DFT results

* Ta$_2$Nb$_4$AsP$_5$ [Cm, #8]: SevenNet-0 (machine-learned potential) unit cell volume (Z = 2) 394.6 Å³
* NaLi$_2$TaSe$_4$ [P$\bar{4}$2m, #111]: r2SCAN+rVV10 cell volume 270.9 Å³, number of formula units Z 1
* AgMg$_2$InSe$_4$ [Cm, #8]: r2SCAN+rVV10 volume of the unit cell (Z = 2) 427.5 Å³
* LiCa4B3N6 [Im-3m]: DFT (LDA) unit cell volume 335.7 Å³, number of formula units Z 2
* Hf$_3$Sn$_2$S$_3$Se$_7$ [P3m1, #156]: rev-vdW-DF2 conventional cell volume (15 atoms) 370.3 Å³
* Hg₂Mg₂SeSTe₂ [Pmm2]: PET-OMAD-S (machine-learned potential) conventional cell volume 472.3 Å³, number of formula units Z 2, volume per atom 29.52 Å³
* Mo$_{17}$FeSi$_{36}$ [P4/mmm, #123]: DFT (r2SCAN) cell volume (Z = 1) 717.7 Å³
* WZnGa$_2$ [I$\bar{4}$m2, #119]: DFT (r2SCAN) unit cell volume (Z = 2) 117.4 Å³
* CoNi$_4$Cu$_3$ [Cmmm, #65]: hybrid DFT (HSE06) (remark: doubtful: it relaxed to a cell whose proportions differ from the given one's by over 8%) conventional cell volume 189.7 Å³, number of atoms in the cell 16
* KZnCoH6 [P312]: SevenNet-0+D3(BJ) (machine-learned potential) (remark: doubtful) cell volume V 88.53 Å³, number of atoms in the cell 9, volume per atom 9.837 Å³
* NiIr$_3$Si$_2$ [P$\bar{4}$m2, #115]: DFT (r2SCAN) unit cell volume 85.02 Å³, number of formula units Z 1
* VNbCP [P$\bar{6}$m2, #187]: DFT (PBEsol) unit cell volume 96.54 Å³, number of formula units Z 2